C₄H₇NO₆ (space group P2₁/c, monoclinic); r²SCAN+rVV10; energy above hull (E_hull) 100 meV per atom; atomization energy per atom 4.68 eV/atom; ρ 1.79 g/cm3
Cs₂Hg₂PtBr₈ (space group C2/m, monoclinic); r²SCAN+rVV10; Br 4p PDOS per atom integrated over occupied states 5.5; band center ε_4p − E_VBM of occupied Br states -2.26 eV
Fe₃Rh₄Si (space group I4/mmm, tetragonal); PET-OMat-S (machine-learned potential); Debye temperature from elastic constants 389.3 K
(PCl₄)(Cl₃) (space group P-42₁m, tetragonal); r²SCAN+rVV10; energy above hull (E_hull) 0.0 meV per atom; atomization energy per atom 2.26 eV/atom; ρ 1.99 g/cm3